First-principles data

At the r²SCAN+rVV10 level, CdF2·H2O [Cmc2_1] shows an E above hull of 52 meV per atom, an E_coh per atom of 3.52 eV per atom and a ρ of 5.20 g/cm³.

At the r²SCAN+rVV10 level, Ba3S4I2 [C2/c] shows an E above hull of 0.0 meV per atom, an E_coh per atom of 4.29 eV per atom, a ρ of 4.45 g/cm³ and a spin-orbit-corrected formation energy per atom of -1.848 eV per atom.